B3 BeTe(110)/cubic ZrOS(110) junction / r²SCAN+rVV10 / work of separation 1.16 J/m² / shortest distance across 1.59 Å / interface dipole 1.30 eV
rhombohedral Al$_2$O$_3$(0001)/cubic AlAs(111)A junction / r²SCAN+rVV10 / work of separation 1.43 J/m² / shortest distance across 1.88 Å / interface dipole -1.51 eV
P-3m1 Pr2O3(0001) on I-42d CuGaSe2(101) / r²SCAN+rVV10 / work of separation 0.735 J/m² / shortest distance across 1.92 Å / interface dipole -0.649 eV
P63/mmc Nb4AlC3(0001) on C2/c Y2MoO6(010) / r²SCAN+rVV10 (remark: this method failed a lab check: work of separation) / work of separation 2.66 J/m²
cubic V$_3$Sn(100)/hexagonal AlN(10$\bar{1}$0) junction / r²SCAN+rVV10 (remark: this method failed a lab check: work of separation) / work of separation 2.71 J/m²
VNi$_2$Te$_2$ bilayer / r²SCAN+rVV10 (remark: this method failed a lab check: work of separation) / work of separation 0.394 J/m²
P63/mmc Tl(10-10) on I4/mmm In(101) / r²SCAN+rVV10 / work of separation 0.884 J/m² / shortest distance across 3.02 Å / contact potential -0.386 eV
trigonal Ta$_2$C(0001)/cubic BaO(100) junction / r²SCAN+rVV10 (remark: this method failed a lab check: work of separation) / work of separation 1.27 J/m²